Computed values

r2SCAN meta-GGA predicts that BaSr3ZnCd in Amm2, no. 38 has a cell volume of 487.4 Å³, a number of formula units Z of 2 and a volume per atom of 40.61 Å³.